DFT results

- Bi<sub>4</sub>STe<sub>4</sub>Se (#8): HSE06+D3 average distance between Te and its 3 nearest neighbours 3.071 Å, average distance between Se and its 3 nearest neighbours 3.081 Å